BaSn(SO4)2 (P-3); r2SCAN shifted to the HSE06 gap; refractive index at long wavelengths: 1.74; electronic permittivity: 3.01; refractive index at 589 nm: 1.76; birefringence at long wavelengths: 0.034; birefringence at 589 nm: 0.032; Abbe number: 35